DFT results

CaAu6Zn4 in P-6m2 by DFT-r2SCAN -> elastic constant C11 125 GPa, elastic constant C12 110 GPa, elastic constant C13 91.4 GPa, elastic constant C33 128 GPa, elastic constant C44 20.1 GPa
GaSbO3 in R-3 by r2SCAN+rVV10 -> elastic constant C15 -4.3 GPa
MnAsS in Pmn2_1 by DFT-r2SCAN -> elastic constant C11 90.7 GPa, elastic constant C12 34.6 GPa, elastic constant C13 37.6 GPa, elastic constant C22 131 GPa, elastic constant C23 50.0 GPa, elastic constant C33 119 GPa
Sc4AsS3 in I4/mmm by DFT-r2SCAN -> elastic constant C11 239 GPa, elastic constant C12 32.9 GPa, elastic constant C13 33.0 GPa, elastic constant C33 235 GPa, elastic constant C44 43.3 GPa, elastic constant C66 42.4 GPa
AlAu4Mg2Sr in R-3m by DFT-r2SCAN -> elastic constant C11 129 GPa, elastic constant C12 57.1 GPa, elastic constant C13 49.9 GPa, elastic constant C33 70.9 GPa, elastic constant C44 25.2 GPa, elastic constant C14 -10.7 GPa
ThAg2 in P6/mmm by DFT-r2SCAN -> elastic constant C11 162 GPa, elastic constant C12 75.3 GPa, elastic constant C13 58.9 GPa, elastic constant C33 116 GPa, elastic constant C44 32.5 GPa
HgAsP in R3m by r2SCAN+rVV10 -> elastic constant C11 100 GPa, elastic constant C12 22.7 GPa, elastic constant C13 11.2 GPa, elastic constant C33 29.2 GPa, elastic constant C44 4.4 GPa, elastic constant C14 0.7 GPa
SbBO3 in Cc by r2SCAN+rVV10 -> elastic constant C44 20.3 GPa, elastic constant C55 26.7 GPa, elastic constant C66 29.7 GPa, elastic constant C15 -10.0 GPa, elastic constant C25 -1.3 GPa, elastic constant C35 2.5 GPa
Nb3ZrC4 in Cmmm by DFT-r2SCAN -> elastic constant C11 550 GPa, elastic constant C12 125 GPa, elastic constant C13 194 GPa, elastic constant C22 635 GPa, elastic constant C23 122 GPa, elastic constant C33 552 GPa
perovskite VScO3 by r2SCAN+U -> elastic constant C44 60.5 GPa, elastic constant C55 79.7 GPa, elastic constant C66 88.5 GPa
IrSbSe4 in C2/m by r2SCAN+rVV10 -> elastic constant C11 42.9 GPa, elastic constant C12 16.5 GPa, elastic constant C13 36.1 GPa, elastic constant C22 151 GPa, elastic constant C23 39.3 GPa, elastic constant C33 105 GPa
Ca2GeAs2 in P21/c by DFT-r2SCAN -> elastic constant C11 94.6 GPa, elastic constant C12 26.5 GPa, elastic constant C13 18.2 GPa, elastic constant C22 79.9 GPa, elastic constant C23 28.7 GPa, elastic constant C33 103 GPa
AgO4F in C2/m by r2SCAN+rVV10 -> elastic constant C44 0.3 GPa, elastic constant C55 9.0 GPa, elastic constant C66 7.5 GPa, elastic constant C15 1.0 GPa, elastic constant C25 2.8 GPa, elastic constant C35 -32.9 GPa
Mg2CsP3O10 in Pbcn by DFT-r2SCAN -> elastic constant C11 101 GPa, elastic constant C12 37.9 GPa, elastic constant C13 50.6 GPa, elastic constant C22 55.5 GPa, elastic constant C23 48.9 GPa, elastic constant C33 98.5 GPa
TiCrPtO6 in P4_2nm by DFT-r2SCAN -> elastic constant C11 298 GPa, elastic constant C12 229 GPa, elastic constant C13 188 GPa, elastic constant C33 447 GPa, elastic constant C44 104 GPa, elastic constant C66 237 GPa
RhPdMnSe4 in Cm by DFT-r2SCAN -> elastic constant C44 34.6 GPa, elastic constant C55 28.8 GPa, elastic constant C66 24.3 GPa, elastic constant C15 -12.5 GPa, elastic constant C25 -0.8 GPa, elastic constant C35 -6.9 GPa
Sn2PdIr in Pmc2_1 by DFT-r2SCAN -> elastic constant C11 159 GPa, elastic constant C12 82.1 GPa, elastic constant C13 124 GPa, elastic constant C22 110 GPa, elastic constant C23 111 GPa, elastic constant C33 237 GPa
Ba3PN in P63/mmc by r2SCAN+rVV10 (remark: elastically unstable) -> elastic constant C11 80.1 GPa, elastic constant C12 20.2 GPa, elastic constant C13 12.5 GPa, elastic constant C33 86.2 GPa, elastic constant C44 -15.6 GPa
RbMnC3N3 in P2_1/c by DFT-r2SCAN -> elastic constant C46 2.7 GPa
Ca8AuSb5 in I-4 by r2SCAN+rVV10 -> elastic constant C11 85.6 GPa, elastic constant C12 18.6 GPa, elastic constant C13 20.4 GPa, elastic constant C33 84.9 GPa, elastic constant C44 18.0 GPa, elastic constant C66 21.0 GPa
Ru2MoV3 in Cmmm by DFT-r2SCAN -> elastic constant C11 413 GPa, elastic constant C12 213 GPa, elastic constant C13 161 GPa, elastic constant C22 414 GPa, elastic constant C23 159 GPa, elastic constant C33 466 GPa
SrCaTi2O6 in Cmcm by DFT-r2SCAN -> elastic constant C11 326 GPa, elastic constant C12 117 GPa, elastic constant C13 96.9 GPa, elastic constant C22 329 GPa, elastic constant C23 148 GPa, elastic constant C33 325 GPa
Ta4CS5 in C2/m by DFT-r2SCAN -> elastic constant C11 176 GPa, elastic constant C12 29.2 GPa, elastic constant C13 28.5 GPa, elastic constant C22 250 GPa, elastic constant C23 68.3 GPa, elastic constant C33 191 GPa
Ru2TaZrSi2 in Pm by DFT-r2SCAN -> elastic constant C46 1.1 GPa